{"formula": "RbSrCl3", "sg": "P4/mbm", "xc": "PET-MAD-S 1.6 (machine-learned potential)", "conventional cell volume (Z = 2) [Å³]": 341.4, "volume per atom [Å³]": 34.14}
{"formula": "Y2CoSe", "sg": "Cmcm, no. 63", "xc": "r2SCAN", "conventional cell volume [Å³]": 365.0, "number of atoms in the cell": 16}
{"formula": "MgPuO2(OH)4·2H2O", "sg": "P1", "xc": "r²SCAN+rVV10", "unit cell volume (18 atoms) [Å³]": 147.1}
{"formula": "Ba2MgSn6", "sg": "P-3m1", "xc": "PET-MAD-S 1.6 (machine-learned potential)", "unit-cell volume [Å³]": 272.3, "number of atoms in the cell": 9, "volume per atom [Å³]": 30.25}